{"compound": "Sr3CaRhO6", "space_group": "R-3c", "method": "DFT-r2SCAN", "ΔE_hull [meV per atom]": 0.0, "cohesive energy [eV per atom]": 5.31, "mass density [g/cm3]": 5.35}
{"compound": "CsCu₃S₂", "space_group": "P3̄m1, No. 164", "method": "r2SCAN+rVV10", "ΔE_hull [meV per atom]": 15, "cohesive energy [eV per atom]": 3.81, "mass density [g/cm3]": 4.09}
{"compound": "Ba₃Lu₂Zn₅O₁₁", "space_group": "F4̄3m, No. 216", "method": "DFT-r2SCAN", "ΔE_hull [meV per atom]": 0.0, "cohesive energy [eV per atom]": 5.07, "mass density [g/cm3]": 6.90}
{"compound": "Fr₂NaAsBr₆", "space_group": "Fm3̄m, No. 225", "method": "r2SCAN+rVV10", "ΔE_hull [meV per atom]": 20, "mass density [g/cm3]": 5.03, "formation enthalpy with spin-orbit coupling [eV per atom]": -1.387}
{"compound": "Na₃Ca₂SbS₆", "space_group": "C2/m, No. 12", "method": "DFT-r2SCAN", "ΔE_hull [meV per atom]": 20, "cohesive energy [eV per atom]": 3.73, "mass density [g/cm3]": 2.85, "formation enthalpy with spin-orbit coupling [eV per atom]": -1.425}
{"compound": "LiSeBr₄", "space_group": "P1̄, No. 2", "method": "r2SCAN+rVV10", "ΔE_hull [meV per atom]": 55, "cohesive energy [eV per atom]": 2.33, "mass density [g/cm3]": 4.09}
{"compound": "RbTlOsF₆", "space_group": "P312, No. 149", "method": "DFT-r2SCAN", "ΔE_hull [meV per atom]": 78, "cohesive energy [eV per atom]": 4.00, "mass density [g/cm3]": 5.29, "formation enthalpy with spin-orbit coupling [eV per atom]": -2.183}
{"compound": "KEu(SeO₄)₂", "space_group": "P1̄, No. 2", "method": "DFT-r2SCAN", "ΔE_hull [meV per atom]": 0.0, "cohesive energy [eV per atom]": 4.12, "mass density [g/cm3]": 4.46}
{"compound": "sodium tantalum chloride", "space_group": "P2₁/c, No. 14", "measured": "NaTaCl6 (phase not stated): formation enthalpy -1288.6 kJ/mol (single crystal, 298 K)", "method": "r2SCAN+rVV10", "ΔE_hull [meV per atom]": 0.0, "cohesive energy [eV per atom]": 3.96, "mass density [g/cm3]": 3.44, "formation enthalpy with spin-orbit coupling [eV per atom]": -1.791}
{"compound": "TlCr₂V₃S₈", "space_group": "Cm, No. 8", "method": "DFT-r2SCAN", "ΔE_hull [meV per atom]": 5, "cohesive energy [eV per atom]": 4.44, "mass density [g/cm3]": 4.61, "formation enthalpy with spin-orbit coupling [eV per atom]": -1.089}
{"compound": "TlMoF₆", "space_group": "C2/m, No. 12", "method": "r2SCAN+U", "ΔE_hull [meV per atom]": 6, "mass density [g/cm3]": 5.18, "formation enthalpy with spin-orbit coupling [eV per atom]": -2.519}
{"compound": "Ra2AsBr", "space_group": "R-3m", "method": "r2SCAN+rVV10", "ΔE_hull [meV per atom]": 0.0, "cohesive energy [eV per atom]": 3.73, "mass density [g/cm3]": 6.05, "formation enthalpy with spin-orbit coupling [eV per atom]": -1.756}
{"compound": "Cs3HgH5", "space_group": "I4/mcm", "method": "DFT-r2SCAN", "ΔE_hull [meV per atom]": 0.0, "cohesive energy [eV per atom]": 1.80, "mass density [g/cm3]": 4.50, "formation enthalpy with spin-orbit coupling [eV per atom]": -0.242}
{"compound": "YAg₂F₆", "space_group": "C2/m, No. 12", "method": "DFT-r2SCAN", "ΔE_hull [meV per atom]": 95, "cohesive energy [eV per atom]": 4.29, "mass density [g/cm3]": 4.94}
{"compound": "KAlSi3O8", "space_group": "P-1", "measured": "cohesive energy 5.8108 eV per atom (microcline, 298 K, thermochemical), density 2.55 g/cm³ (microcline, mean value for mineral)", "method": "DFT-r2SCAN", "ΔE_hull [meV per atom]": 0.0, "cohesive energy [eV per atom]": 6.21, "mass density [g/cm3]": 2.54}
{"compound": "Fr5AgPoO2", "space_group": "P4/mmm", "method": "r2SCAN+rVV10", "ΔE_hull [meV per atom]": 12, "mass density [g/cm3]": 6.61, "formation enthalpy with spin-orbit coupling [eV per atom]": -1.027}
{"compound": "KFe₂I₈", "space_group": "C2/m, No. 12", "method": "r2SCAN+U+rVV10", "ΔE_hull [meV per atom]": 142, "mass density [g/cm3]": 3.85, "formation enthalpy with spin-orbit coupling [eV per atom]": -0.402}
{"compound": "indium monoselenide", "space_group": "I4/mcm, No. 140", "measured": "InSe (phase not stated): density 5.55 g/cm³", "method": "r2SCAN+rVV10", "ΔE_hull [meV per atom]": 98, "cohesive energy [eV per atom]": 3.23, "mass density [g/cm3]": 5.88}
{"compound": "HoBiI₆", "space_group": "C2, No. 5", "method": "r2SCAN+rVV10", "remark": "4f levels left out", "ΔE_hull [meV per atom]": 3, "mass density [g/cm3]": 5.52, "formation enthalpy with spin-orbit coupling [eV per atom]": -1.012}
{"compound": "Tl5AgI6", "space_group": "C2/m", "method": "r2SCAN+rVV10", "ΔE_hull [meV per atom]": 43, "cohesive energy [eV per atom]": 2.59, "mass density [g/cm3]": 6.71, "formation enthalpy with spin-orbit coupling [eV per atom]": -0.544}
{"compound": "LiCoN", "space_group": "Pnma, No. 62", "method": "DFT-r2SCAN", "ΔE_hull [meV per atom]": 14, "cohesive energy [eV per atom]": 3.95, "mass density [g/cm3]": 4.39}
{"compound": "SrI2·2H2O", "space_group": "C2/c", "measured": "SrI2(H2O)2 (phase not stated): formation enthalpy -282.8 kcal/mol (single crystal, 298 K)", "method": "DFT-r2SCAN", "ΔE_hull [meV per atom]": 3, "cohesive energy [eV per atom]": 3.53, "mass density [g/cm3]": 4.01, "formation enthalpy with spin-orbit coupling [eV per atom]": -1.373}
{"compound": "Sr(ClO2)2", "space_group": "Ccce", "measured": "Sr(ClO2)2 (phase not stated): density 3.23 g/cm³ (298 K)", "method": "r2SCAN+rVV10", "ΔE_hull [meV per atom]": 278, "cohesive energy [eV per atom]": 3.30, "mass density [g/cm3]": 3.43}
{"compound": "C30H30CoF6N6O2", "space_group": "P-1", "method": "r2SCAN+rVV10", "ΔE_hull [meV per atom]": 278, "cohesive energy [eV per atom]": 4.89, "mass density [g/cm3]": 1.58}